* Na3NpTi2Te6 [C2/m]: HSE06 hybrid DFT calculated bandgap 0.7 eV
* KAg2PuCl6 [R-3, No. 148]: r2SCAN+rVV10 calculated bandgap 1.1 eV
* In2GaSb3 [Cmc21]: HSEsol calculated bandgap 0.2 eV
* C6H24F2N12O10P2 [P1]: HSE06 hybrid DFT calculated bandgap 6.3 eV